Computed values

formula  theory  remark  conduction band offset ΔEc (positive if lower in the bottom layer) [eV]
vertical MoTeS/Mo₀.₂₅W₀.₇₅Te₂ heterostructure of monolayers  r²SCAN+rVV10 with HSE06 band edges  unreliable, as it has next to no gap  -0.985
vertical ZrSSe/WSSe heterostructure of monolayers  r²SCAN+rVV10 with HSE06 band edges  -  -1.57
vertical LaOCl/MoTeSe heterostructure of monolayers  r²SCAN+rVV10 with HSE06 band edges  -  2.01
vertical ZrNI/Mo₀.₂₅W₀.₇₅Se₂ heterostructure of monolayers  r²SCAN+rVV10 with HSE06 band edges  -  -0.630
vertical MoTeS/MoSi₂N₄ heterostructure of monolayers  r²SCAN+rVV10 with HSE06 band edges  -  -1.155